DFT results

With DFT-r2SCAN, we obtain for IrSbS (Pca21) a volume of the unit cell of 224.2 Å³ and a number of formula units Z of 4.

Calculations on ordered NiGe0.5Si0.5 (#4) with SevenNet-l3i5 (machine-learned potential) yield a conventional cell volume of 98.30 Å³ and a number of atoms in the cell of 8.

With DFT-PBE, we obtain for Li2BaGe (#59) a unit cell volume of 202.4 Å³ and a number of atoms in the cell of 8.

Calculations on Sr2Ag (#58) with MACE-MPA-0 (machine-learned potential) yield a conventional cell volume (6 atoms) of 265.4 Å³.

Calculations on olivine Co2SiO4 with B3LYP yield a volume of the unit cell of 304.1 Å³ and a number of atoms in the cell of 28.

Calculations on HgCdSTe (#160) with PET-MAD-S 1.6 (machine-learned potential) yield a cell volume (hexagonal axes) of 728.8 Å³ and a number of formula units Z of 6.

With PET-OMat-S (machine-learned potential), we obtain for GeVN2 (#166) a unit-cell volume (hexagonal axes) of 123.7 Å³ and a number of formula units Z of 3.

Calculations on LiBeH3 (#4) with DFT-r2SCAN yield a unit cell volume (Z = 2) of 84.60 Å³ and a volume per atom of 8.460 Å³.

With DFT-r2SCAN, we obtain for Mg4ZrN4 (#2) a volume of the unit cell (18 atoms) of 230.2 Å³.

Calculations on MgNiF6 (#148) with DFT-r2SCAN yield a cell volume V (hexagonal axes) of 263.3 Å³ and a number of formula units Z of 3.

With DFT-PBEsol, we obtain for La4PSe2S (#139) a cell volume V of 422.8 Å³ and a number of formula units Z of 2.

With r2SCAN+rVV10, we obtain for ZrAsP (#62) a unit cell volume (Z = 4) of 216.0 Å³.

Calculations on KAsCO (#160) with DFT-PBEsol yield a volume of the conventional unit cell (hexagonal axes, Z = 3) of 330.6 Å³.

With r2SCAN+U, we obtain for Ba3MnNb2O9 (P-3m1) a unit cell volume (Z = 1) of 211.1 Å³.

Calculations on MnIn (P4/mmm) with DFT-HSE06 yield a volume of the unit cell (2 atoms) of 40.82 Å³.

Calculations on Cu2HfTe3 (#12) with r2SCAN+rVV10 yield a cell volume of 587.5 Å³ and a number of atoms in the cell of 24.

Calculations on Hf4TiC5 (#12) with DFT-PBEsol yield a conventional cell volume of 237.5 Å³ and a number of formula units Z of 2.

With r2SCAN+rVV10, we obtain for tetradymite-type Sb2Te2Se a unit cell volume (hexagonal axes, 15 atoms) of 465.8 Å³.

Calculations on CdCl2-type NiI2 (#166) with DFT (LDA) (remark: not the ground state; doubtful) yield a unit-cell volume (hexagonal axes) of 227.1 Å³, a number of formula units Z of 3 and a volume per atom of 25.23 Å³.

Calculations on In2Al2N3Sb (#6) with DFT (LDA) yield a conventional cell volume (8 atoms) of 129.3 Å³.

Calculations on BaPbZr2O6 (P4mm) with DFT-r2SCAN yield a unit cell volume of 147.1 Å³, a number of formula units Z of 1 and a volume per atom of 14.71 Å³.

Calculations on TlNiCl3 (#194) with r2SCAN+U+rVV10 yield a volume of the conventional unit cell of 232.5 Å³, a number of formula units Z of 2 and a volume per atom of 23.25 Å³.

With DFT-PBEsol, we obtain for W2MoPd (P4/mmm) a volume of the unit cell (4 atoms) of 61.37 Å³ and a volume per atom of 15.34 Å³.

With PET-MAD-S 1.6+D3(BJ) (machine-learned potential), we obtain for YIn2Ga2N5 (#44) a unit cell volume (Z = 2) of 282.9 Å³ and a volume per atom of 14.14 Å³.

Calculations on AlB2-type NbB2 (P6/mmm) with DFT-HSE06 yield a volume of the unit cell of 27.32 Å³, a number of formula units Z of 1 and a volume per atom of 9.108 Å³.

With r2SCAN+rVV10, we obtain for CaDy2O4 (#227) a unit cell volume of 877.0 Å³ and a number of atoms in the cell of 56.

Calculations on WGe2 (#139) with DFT-PBEsol yield a unit-cell volume of 89.57 Å³, a number of atoms in the cell of 6 and a volume per atom of 14.93 Å³.

Calculations on Nb3Ti3Ge2Si (#189) with DFT-PBEsol yield a volume of the unit cell (9 atoms) of 142.9 Å³.

Calculations on K3CaHP2O8 (#12) with HSE06+D3 yield a volume of the unit cell (Z = 2) of 405.3 Å³.

With DFT-r2SCAN, we obtain for Ni3As (#194) a conventional cell volume of 89.66 Å³ and a number of atoms in the cell of 8.

Calculations on Sb2S (#129) with rVV10 yield a cell volume V (6 atoms) of 164.5 Å³.

With DFT-r2SCAN, we obtain for Pt5Cd (#65) a volume of the unit cell of 190.2 Å³ and a number of atoms in the cell of 12.